First-principles data

Na2SrSnBr6 [R3] by MACE-MPA-0 (machine-learned potential) -> volume 34.4 Å³ per atom
CaRhNiPb₂ [I4̄m2] by HSE06 -> volume 22.3 Å³ per atom